First-principles data

Task: estimate the r²SCAN result for Sc2Zn2Al (space group P4/mbm).
Answer: resistivity times mean free path along worst axis 18.4 ×10⁻¹⁶ Ω m²

Q: What does r²SCAN give for Y2FePt9 (space group P4/mmm)?
A: The resistivity times mean free path along worst axis is 20.2 ×10⁻¹⁶ Ω m² and the spin polarisation of current is 8 %.

Task: estimate the r²SCAN result for Zr5In3Se (space group P63/mcm).
Answer: resistivity times mean free path along worst axis 34.2 ×10⁻¹⁶ Ω m²

Task: estimate the r²SCAN result for Au2PtAl (space group P4mm).
Answer: resistivity times mean free path along worst axis 12.2 ×10⁻¹⁶ Ω m²